When AlCoO3 (R-3) (temperature: 300) is calculated with Boltzmann equation in r2SCAN, the mean κ_lat at T = 300 K obtained by solving the phonon Boltzmann equation with r2SCAN force constants is 42.71 W/(m K), the lowest directional κL at 300 K (r2SCAN) is 41.6 W/(m K), the κL anisotropy (max/min) at 300 K from the r²SCAN phonon BTE is 1.04, the r2SCAN BTE mode-averaged phonon linewidth normalized by frequency at 300 K is 0.47 % and the ratio of coherence conductivity κc to total lattice thermal conductivity κL at 300 K (BTE with the r2SCAN functional) is 0.55 %.